Compound  Space group  Theory  Result
orthorhombic Fe3Al2Si4  Cmcm, orthorhombic  PBE+D3  volume of the unit cell (Z = 4) 435.6 Å³
orthorhombic Ni2IrPt3  Cmmm, orthorhombic  r²SCAN  volume of the unit cell 328.1 Å³; number of atoms in the cell 24
rhombohedral ordered AlSb0.5P0.5  R3m, rhombohedral  r²SCAN  volume of the unit cell (hexagonal axes, 12 atoms) 297.0 Å³
tetragonal NiCu2  I4/mmm, tetragonal  HSE06  volume of the unit cell 68.19 Å³; number of formula units Z 2
orthorhombic CoPtSi2  Pmn2_1, orthorhombic  r²SCAN  volume of the unit cell 106.5 Å³; number of formula units Z 2; volume per atom 13.31 Å³
tetragonal Ta2Ge  I4/mmm, tetragonal  AM05  volume of the unit cell (6 atoms) 100.1 Å³
rhombohedral W4Mo3  R3m, rhombohedral  LDA  volume of the unit cell (hexagonal axes, 21 atoms) 320.8 Å³
orthorhombic SrLi2Pd  Cmcm, orthorhombic  PBEsol  volume of the unit cell (Z = 4) 364.1 Å³
Ca3Sn  Pm-3m  r²SCAN  volume of the unit cell (Z = 1) 124.8 Å³
monoclinic InGaAsSb  P2_1/m, monoclinic  HSE06  volume of the unit cell (8 atoms) 195.9 Å³; volume per atom 24.49 Å³
tetragonal Ti2Co3NiAl6  I4mm, tetragonal  optB88-vdW  volume of the unit cell (Z = 2) 314.4 Å³; volume per atom 13.10 Å³
cubic LaNi4Ag  F-43m, cubic  OFR2  volume of the unit cell 346.2 Å³; number of atoms in the cell 24